crystal; symmetry; method; result
wurtzite BeO; P6₃mc, no. 186; LDA; "unit cell volume 26.46 Å³; number of atoms in the cell 4"
BaNa9; P-6m2; PET-OMat-S (machine-learned potential); "unit cell volume 400.4 Å³; number of formula units Z 1"